Pt5Al2Ge in Pbam / r²SCAN / heat of formation: -0.7 eV/atom